Within r2SCAN meta-GGA, the (311̄) face of ZnCu₄Ni₃ (space group C2/m) is found to have a ΔE_ads of undissociated NH₃ at the r²SCAN level of -0.92 eV. The (010) surface of CoP (space group Pnma) was studied in r2SCAN meta-GGA, where its ΔE_ads of undissociated NH₃ at the r²SCAN level equals -0.79 eV.